When holes in KMo3S3 in No. 176 is calculated with HSE06+SOC, the S at carrier concentration 1e+18 cm⁻³ and T = 300 K is 1 μV/K and the S at carrier concentration 1e+19 cm⁻³ and T = 300 K is 4 μV/K.
When electrons in HfTiO4 in P-1 is calculated with HSE06+SOC (remark: The electrons are so heavy that they may hop rather than move in bands, which the calculation assumes), the S at carrier concentration 1e+18 cm⁻³ and T = 300 K is -747 μV/K, the S at carrier concentration 1e+19 cm⁻³ and T = 300 K is -549 μV/K, the S at carrier concentration 1e+20 cm⁻³ and T = 300 K is -352 μV/K and the S at carrier concentration 1e+21 cm⁻³ and T = 300 K is -167 μV/K.
We ran DFT-HSE06 on electrons in the conduction band of HoCuGe in No. 194 and found that its S at carrier concentration 1e+18 cm⁻³ and T = 300 K is -12 μV/K, its S at carrier concentration 1e+19 cm⁻³ and T = 300 K is -12 μV/K, its S at carrier concentration 1e+20 cm⁻³ and T = 300 K is -12 μV/K and its S at carrier concentration 1e+21 cm⁻³ and T = 300 K is -12 μV/K.
When electrons in the conduction band of Pb2VO2F5 in No. 2 is calculated with HSE06+SOC, the S at carrier concentration 1e+18 cm⁻³ and T = 300 K is -682 μV/K, the S at carrier concentration 1e+19 cm⁻³ and T = 300 K is -484 μV/K, the S at carrier concentration 1e+20 cm⁻³ and T = 300 K is -287 μV/K and the S at carrier concentration 1e+21 cm⁻³ and T = 300 K is -102 μV/K.
When holes in Li2CdSiS4 in No. 31 is calculated with HSE06+SOC, the S at carrier concentration 1e+18 cm⁻³ and T = 300 K is 616 μV/K, the S at carrier concentration 1e+19 cm⁻³ and T = 300 K is 419 μV/K, the S at carrier concentration 1e+20 cm⁻³ and T = 300 K is 229 μV/K and the S at carrier concentration 1e+21 cm⁻³ and T = 300 K is 65 μV/K.
When holes in enargite (Cu3AsS4) is calculated with r2SCAN+SOC (remark: The undoped crystal's own electrons and holes change the coefficient by 10 μV/K or more up to 10¹⁸ per cm³ at 300 K, up to 10²⁰ at 600 K and up to 10²⁰ at 900 K, and the second set's often at heavier doping and lower temperature too. Those values, of which some even have their sign reversed, hang on the gap, and on giving electrons and holes the same relaxation time. r2SCAN usually makes a gap too narrow. HSE06 gives these bands a gap of 0.94 eV), the S at carrier concentration 1e+18 cm⁻³ and T = 300 K is 222 μV/K, the S at carrier concentration 1e+19 cm⁻³ and T = 300 K is 324 μV/K, the S at carrier concentration 1e+20 cm⁻³ and T = 300 K is 168 μV/K and the S at carrier concentration 1e+21 cm⁻³ and T = 300 K is 66 μV/K.
When holes in SrSn2O3 in Pcca is calculated with r2SCAN+SOC, the S at carrier concentration 1e+18 cm⁻³ and T = 300 K is 649 μV/K, the S at carrier concentration 1e+19 cm⁻³ and T = 300 K is 452 μV/K, the S at carrier concentration 1e+20 cm⁻³ and T = 300 K is 265 μV/K and the S at carrier concentration 1e+21 cm⁻³ and T = 300 K is 110 μV/K.
When holes in SrZnAsF in No. 129 is calculated with r2SCAN+SOC (remark: The undoped crystal's own electrons and holes change the coefficient by 10 μV/K or more up to 10¹⁸ per cm³ at 900 K, and the second set's often at heavier doping and lower temperature too. Those values hang on the gap, and on giving electrons and holes the same relaxation time. r2SCAN usually makes a gap too narrow. HSE06 gives these bands a gap of 1.42 eV), the S at carrier concentration 1e+18 cm⁻³ and T = 300 K is 522 μV/K, the S at carrier concentration 1e+19 cm⁻³ and T = 300 K is 328 μV/K, the S at carrier concentration 1e+20 cm⁻³ and T = 300 K is 165 μV/K and the S at carrier concentration 1e+21 cm⁻³ and T = 300 K is 55 μV/K.